First-principles data

Within r2SCAN, tetragonal La$_{2}$Cu$_{4}$AlSi$_{3}$ (#115) is found to have an E$_{form}$ of -0.56 eV/atom.
Within r2SCAN, cubic MnIrZnGa (#216) is found to have a site-resolved magnetic moment (Mn) of 3.76 μ_B, a site-resolved magnetic moment (Ir) of 0.11 μ_B, a site-resolved magnetic moment (Zn) of -0.04 μ_B and a site-resolved magnetic moment (Ga) of -0.06 μ_B.
orthorhombic BaYAgSe$_{3}$ (#63) was studied in r2SCAN, where its r²SCAN energy gap without spin-orbit interaction equals 1.64 eV.
the orthorhombic perovskite-type LaScO$_{3}$(100)/Li(110) interface was studied in r2SCAN+rVV10 (remark: this method failed a lab check: a work of adhesion's change between two substrates), where its reversible work per unit area to separate the interface into two free surfaces equals 1.14 J/m^2, its work of adhesion (limited to the metal's work of cohesion) equals 1.10 J/m^2 and its contact angle equals 0 deg.
Within r2SCAN, trigonal NaCaCuF$_{6}$ (#163) is found to have a total magnetic moment per atom of 0.22 μ_B/atom.
Ca(VO)2(PO4)2·4H2O (P1) was studied in r2SCAN+U, where its Curie temperature T$_{C}$ equals 1.1 K, its T$_{MF}$ equals 3.4 K, its Weiss temperature θ$_{W}$ equals 3.4 K, its magnon bandwidth W equals 5.9 meV, its spin wave stiffness D equals 1.8 meV Å² and its micromagnetic exchange stiffness equals 0.01 pJ/m.
trigonal VW$_{2}$Te$_{2}$Se$_{4}$ (#156) was studied in r2SCAN+rVV10, where its total magnetic moment per atom equals 0.11 μ_B/atom.
Measurements on MnPt3 (Pm-3m) find an ordered moment of 3.6 μB (Cu3Au type, for Mn, 77 K, atomically ordered). L12 MnPt3 (Pm-3m) was studied in optB88-vdW, where its mean density of states in a window of roughly ±0.4 eV centred on E$_{F}$ equals 0.866 states/eV per atom, its spin polarization near E$_{F}$ equals 35.83 % and its maximum local spin moment equals 3.683 μ_B.